Computed values

| crystal | space group | system | functional | remark | result |
|---|---|---|---|---|---|
| monoclinic CaGaTaO5 | C2/c | CB electrons | HSE06 with spin–orbit coupling | - | peak relaxation-time-normalized power factor at 300 K 6.4 ×10¹⁰ W/(m K² s); peak relaxation-time-normalized power factor at 600 K 21 ×10¹⁰ W/(m K² s); peak relaxation-time-normalized power factor at 900 K 38 ×10¹⁰ W/(m K² s) |
| tetragonal AgZnVO4 | I-4 | CB electrons | HSE06 with spin–orbit coupling | - | peak τ-scaled power factor σS²/τ at 300 K under the constraint abs(S) ≥ 100 μV K⁻¹ 5.2 ×10¹⁰ W/(m K² s) |
| orthorhombic Ag2PdO2 | Immm | CB electrons | r2SCAN with spin–orbit coupling | The undoped crystal's own electrons and holes change the coefficient by 10 μV/K or more up to 10¹⁸ per cm³ at 300 K, up to 10¹⁹ at 600 K and up to 10²⁰ at 900 K, and the second set's often at heavier doping and lower temperature too. Those values hang on the gap, and on giving electrons and holes the same relaxation time. r2SCAN usually makes a gap too narrow. HSE06 gives these bands a gap of 1.10 eV | peak relaxation-time-normalized power factor at 300 K 8.7 ×10¹⁰ W/(m K² s); peak relaxation-time-normalized power factor at 600 K 25 ×10¹⁰ W/(m K² s); peak relaxation-time-normalized power factor at 900 K 44 ×10¹⁰ W/(m K² s) |
| monoclinic Bi2Ge2O7 | C2/m | p-type carriers | r2SCAN with spin–orbit coupling | - | peak relaxation-time-normalized power factor at 300 K 8.2 ×10¹⁰ W/(m K² s); peak relaxation-time-normalized power factor at 600 K 21 ×10¹⁰ W/(m K² s); peak relaxation-time-normalized power factor at 900 K 33 ×10¹⁰ W/(m K² s) |
| monoclinic ordered GeSe1.5S0.5 | Cm | CB electrons | HSE06 with spin–orbit coupling | - | peak τ-scaled power factor σS²/τ at 600 K under the constraint abs(S) ≥ 100 μV K⁻¹ 8.0 ×10¹⁰ W/(m K² s); peak τ-scaled power factor σS²/τ at 900 K under the constraint abs(S) ≥ 100 μV K⁻¹ 17 ×10¹⁰ W/(m K² s) |
| orthorhombic Sr2LaTa3O11 | Immm | p-type carriers | r2SCAN with spin–orbit coupling | - | peak relaxation-time-normalized power factor at 300 K 9.4 ×10¹⁰ W/(m K² s); peak relaxation-time-normalized power factor at 600 K 18 ×10¹⁰ W/(m K² s); peak relaxation-time-normalized power factor at 900 K 27 ×10¹⁰ W/(m K² s) |
| O3-NaRhO2 | - | CB electrons | r2SCAN with spin–orbit coupling | - | peak relaxation-time-normalized power factor at 300 K 25 ×10¹⁰ W/(m K² s); peak relaxation-time-normalized power factor at 600 K 63 ×10¹⁰ W/(m K² s); peak relaxation-time-normalized power factor at 900 K 88 ×10¹⁰ W/(m K² s) |
| CsSbF6 | R-3 | holes | r2SCAN with spin–orbit coupling | The holes are so heavy that they may hop rather than move in bands, which the calculation assumes | peak relaxation-time-normalized power factor at 300 K 5.9 ×10¹⁰ W/(m K² s); peak relaxation-time-normalized power factor at 600 K 5.6 ×10¹⁰ W/(m K² s); peak relaxation-time-normalized power factor at 900 K 4.9 ×10¹⁰ W/(m K² s) |
| tetragonal Cu2GaAlS4 | I-42m | p-type carriers | r2SCAN with spin–orbit coupling | - | peak relaxation-time-normalized power factor at 300 K 10 ×10¹⁰ W/(m K² s); peak relaxation-time-normalized power factor at 600 K 37 ×10¹⁰ W/(m K² s); peak relaxation-time-normalized power factor at 900 K 58 ×10¹⁰ W/(m K² s) |
| trigonal CaIr2P2 | P3_221 | CB electrons | r2SCAN with spin–orbit coupling | The undoped crystal's own electrons and holes change the coefficient by 10 μV/K or more up to 10¹⁸ per cm³ at 300 K, up to 10¹⁹ at 600 K and up to 10²⁰ at 900 K, and the second set's often at heavier doping and lower temperature too. Those values hang on the gap, and on giving electrons and holes the same relaxation time. r2SCAN usually makes a gap too narrow. HSE06 gives these bands a gap of 0.57 eV | peak relaxation-time-normalized power factor at 300 K 18 ×10¹⁰ W/(m K² s); peak relaxation-time-normalized power factor at 600 K 39 ×10¹⁰ W/(m K² s); peak relaxation-time-normalized power factor at 900 K 49 ×10¹⁰ W/(m K² s) |
| Cu2SiSe2S | Cmc21 | electrons | r2SCAN with spin–orbit coupling | The undoped crystal's own electrons and holes change the coefficient by 10 μV/K or more up to 10¹⁸ per cm³ at 900 K, and the second set's often at heavier doping and lower temperature too. Those values hang on the gap, and on giving electrons and holes the same relaxation time. r2SCAN usually makes a gap too narrow. HSE06 gives these bands a gap of 1.87 eV | peak relaxation-time-normalized power factor at 300 K 13 ×10¹⁰ W/(m K² s); peak relaxation-time-normalized power factor at 600 K 31 ×10¹⁰ W/(m K² s); peak relaxation-time-normalized power factor at 900 K 42 ×10¹⁰ W/(m K² s) |
| Al2SbAs | P-4m2 | electrons | HSE06 with spin–orbit coupling | - | peak relaxation-time-normalized power factor at 300 K 4.5 ×10¹⁰ W/(m K² s); peak relaxation-time-normalized power factor at 600 K 18 ×10¹⁰ W/(m K² s); peak relaxation-time-normalized power factor at 900 K 41 ×10¹⁰ W/(m K² s) |
| orthorhombic Ag3PTe4 | Pmn2_1 | p-type carriers | HSE06 with spin–orbit coupling | - | peak τ-scaled power factor σS²/τ at 600 K under the constraint abs(S) ≥ 100 μV K⁻¹ 8.5 ×10¹⁰ W/(m K² s) |
| orthorhombic Y(NH3)(BH4)3 | Cmc2_1 | p-type carriers | HSE06 with spin–orbit coupling | - | peak relaxation-time-normalized power factor at 300 K 12 ×10¹⁰ W/(m K² s); peak relaxation-time-normalized power factor at 900 K 29 ×10¹⁰ W/(m K² s) |
| defect chalcopyrite HgGa2Te4 | I-4 | electrons | r2SCAN with spin–orbit coupling | The undoped crystal's own electrons and holes change the coefficient by 10 μV/K or more up to 10¹⁸ per cm³ at 900 K, and the second set's often at heavier doping and lower temperature too. Those values hang on the gap, and on giving electrons and holes the same relaxation time. r2SCAN usually makes a gap too narrow. HSE06 gives these bands a gap of 1.25 eV | peak relaxation-time-normalized power factor at 300 K 7.0 ×10¹⁰ W/(m K² s); peak relaxation-time-normalized power factor at 600 K 21 ×10¹⁰ W/(m K² s); peak relaxation-time-normalized power factor at 900 K 40 ×10¹⁰ W/(m K² s) |
| olivine-type CaMgGeO4 | - | p-type carriers | HSE06 with spin–orbit coupling | - | peak relaxation-time-normalized power factor at 300 K 12 ×10¹⁰ W/(m K² s); peak relaxation-time-normalized power factor at 600 K 18 ×10¹⁰ W/(m K² s) |